| Crystal | Symmetry | Theory | Formation energy per atom [eV per atom] |
|---|---|---|---|
| monoclinic SnBi2S4 | C2/m | r2SCAN+rVV10 | -0.43 |